At the r²SCAN level, rhombohedral intermetallic V6Fe7 (No. 166) shows a density of states at the Fermi energy of 0.86 per eV per atom. According to r²SCAN, hexagonal zirconium tin telluride (Zr5Sn3Te) (No. 193) has an average interband ε₂ between 800 and 2500 nm of 39. According to r²SCAN, YCuAl (P-62m) has a lightness (L*) of 78, a CIELAB a* of 2, a b* of 2 and a chroma in the CIE L*a*b* colour space of 2. According to r2SCAN+U, triclinic gadolinium titanium oxide (Gd7Ti8O26) (No. 1) has a calculated energy gap of 1.32 eV. According to r²SCAN, trigonal Ba3Ge6O12N2 (No. 147) has a CBM effective mass of 0.42 m₀. At the r²SCAN level, hexagonal lanthanum cobalt phosphide (LaCoP) (No. 194) shows a net magnetization of 0.00 μ_B/atom. According to HSE06+SOC, the interface of Ge0.40625Si0.59375 with Sn0.125Si0.875, pseudomorphic on Ge(001) has a calculated bandgap of Ge0.40625Si0.59375 of 0.614 eV. At the HSE level, triclinic C18H32CuN2O8P2 (No. 2) shows a maximum absolute site-projected moment within Cu spheres of 0.77 μB. At the r²SCAN level, MgTiPd2Cu2Al2 (P-4m2) shows a reflectance trough wavelength of 560 nm and a reflectivity at the dip wavelength of 48 %. At the r²SCAN level, cubic intermetallic ZrRhCuGa (No. 216) shows an Im ε_inter at ħω = 3 eV of 15 and an Im ε_inter at ħω = 5 eV of 14. At the r²SCAN level, tetragonal intermetallic Ti5Ru4Pd (No. 123) shows a mean Ti Bader volume of 9.3 Å^3, a mean Ru Bader volume of 19.9 Å^3 and a mean Pd Bader volume of 20.1 Å^3. According to r²SCAN, orthorhombic Sc4BS3 (No. 65) has a lightness (L*) of 65, a CIELAB a* of 2, a b* of 8 and a chroma in the CIE L*a*b* colour space of 8. According to r²SCAN, trigonal CsNaSeF6 (No. 149) has a Na quadrupolar coupling constant CQ (absolute value) of 1.85 MHz, a Na NQR frequency ν_NQR (highest line) of 0.924 MHz, a Vzz(Se) of 0.30 ×10²¹ V/m², an EFG asymmetry (Se) of 0.00, a Vzz(F) of 12.9 ×10²¹ V/m² and an EFG asymmetry (F) of 0.02. At the r2SCAN with HSE06 band edges level, Ga_Zr in hafnium zirconium oxide (HfZrO4) (No. 4) (at the allowed chemical potentials that minimize its formation energy) (remark: further charges may be stable) shows a defect formation enthalpy with the Fermi energy at midgap of 0.63 eV. According to r²SCAN, trigonal Zn2SeTe (No. 156) (under 2 GPa pressure) has a lowest zone-center optical phonon frequency (negative if imaginary) of 28.27 cm^-1. According to r²SCAN, tetragonal intermetallic Hf4MnRu5 (No. 123) has a ΔEf of -0.70 eV per atom. According to r²SCAN, Sr3O2 (Pmmn) has a ΔEf of -2.33 eV per atom. At the r²SCAN level, rhombohedral intermetallic LaY3Ni8 (No. 160) shows a shortest Ni–Ni distance of 2.51 Å, an Y–Ni nearest-neighbor distance of 2.92 Å and a La–Ni nearest-neighbor distance of 2.97 Å. At the r²SCAN level, ZrNbB4 (Immm) shows an unscreened Drude ħω_p of 6.73 eV, a lowest principal unscreened plasma frequency of 6.32 eV, a lowest plasmon energy of 22.14 eV, a plasmonic quality factor −ε1/ε2 at 633 nm of 0.39, a solar-weighted absorptance of an optically thick sample of 36 % and a visible light transmission (VLT) through a 10 nm film of 32 %. At the r²SCAN level, hexagonal strontium tantalum germanide (SrTaGe3) (No. 194) shows a shear modulus G of 63.6 GPa, an E-modulus of 156 GPa, a Poisson coefficient of 0.22, a ρ_calc of 7.67 g/cm³, a modulus of hydrostatic compression of 94.0 GPa and a universal anisotropy index (5G_V/GR + KV/KR − 6) of 0.01. At the r2SCAN+SOC level, Ti3CoIr2 (P4/mmm) shows an orbital moment per Co atom (M ∥ c) of 0.043 μB, an orbital moment per Ir atom (M ∥ c) of 0.000 μB and an orbital contribution to the Co magnetic moment with spins oriented along the a axis of 0.040 μB. At the r2SCAN+rVV10 level, rhombohedral intermetallic Ca2Rh3Ni (No. 166) (+2% [1-100] uniaxial strain, lateral dimensions fixed) shows a density of electronic states g(E) within roughly 0.2 eV on either side of the Fermi level of 0.820 states/eV per atom, a strain energy of 4.368 meV atom⁻¹ and an applied uniaxial stress (σ > 0 for tension) of 4.104 GPa. At the r2SCAN+U shifted to the HSE06 gap level, rhombohedral GeWF6 (No. 148) shows a calculated absorption edge offset above Eg of 1.04 eV, a direct absorption onset at α = 10 μm⁻¹ of 4.03 eV, a linear absorption coefficient (direct transitions, 589 nm) of 0.26 per μm and an ideal solar cell efficiency for a 0.5 μm thick absorber with direct absorption only of 2.7 %. At the r2SCAN+rVV10 shifted to the HSE06 gap level, orthorhombic cesium potassium molybdenum sulfide (CsK2MoS4) (No. 42) shows a n(0) of 2.43, a clamped-ion dielectric permittivity ε(∞) of 5.92, a refractive index n (λ = 589 nm) of 2.32, a long-wavelength refractive-index anisotropy of 0.391, a refractive-index anisotropy at 589 nm of 0.738 and a direct absorption onset at α = 1 μm⁻¹ of 1.14 eV. At the r2SCAN+rVV10 level, orthorhombic K3SbS4 shows a single-crystal elastic constant C44 of 8.0 GPa, a single-crystal elastic constant C55 of 0.6 GPa and a single-crystal elastic constant C66 of 7.7 GPa. At the HSE level, monoclinic V3Si2O8 (No. 7) shows a calculated direct gap Eg^dir of 1.70 eV. According to r2SCAN shifted to the HSE06 gap, CaNpO2Br (P21/m) has a calculated absorption edge offset above Eg of 0.74 eV, a direct absorption onset at α = 10 μm⁻¹ of 2.51 eV, a linear absorption coefficient (direct transitions, 589 nm) of 0.30 per μm and an ideal solar cell efficiency for a 0.5 μm thick absorber with direct absorption only of 14.9 %. According to r2SCAN+rVV10, orthorhombic dysprosium zirconium sulfide (Dy2ZrS5) (No. 62) has a max. principal κL (300 K, BTE, r2SCAN) of 3.52 W/m·K. According to r²SCAN, orthorhombic yttrium nickel silicide (YNiSi3) (No. 65) has an average interband ε₂ between 800 and 2500 nm of 22. According to HSEsol, trigonal niobium molybdenum magnesium carbide (NbMoMgC) (No. 164) has a density of electronic states g(E) within roughly 0.2 eV on either side of the Fermi level of 0.487 states/eV per atom. According to r2SCAN+rVV10, monoclinic NaCuTeSe3 (No. 11) has a DOS(EF) (with SOC) of 0.12 per eV per atom. At the r2SCAN+rVV10 level, a-Hf0.68Al0.17Si0.15OxNy (N/(N+O) = 0.5) (remark: a learned potential made the glass) shows a harmonic specific heat at 100 K of 0.117 J g⁻¹ K⁻¹, a harmonic specific heat at 150 K of 0.175 J g⁻¹ K⁻¹, a harmonic specific heat at 200 K of 0.223 J g⁻¹ K⁻¹, a harmonic specific heat at 250 K of 0.262 J g⁻¹ K⁻¹, a harmonic specific heat at 300 K of 0.291 J g⁻¹ K⁻¹ and a harmonic specific heat at 400 K of 0.332 J g⁻¹ K⁻¹.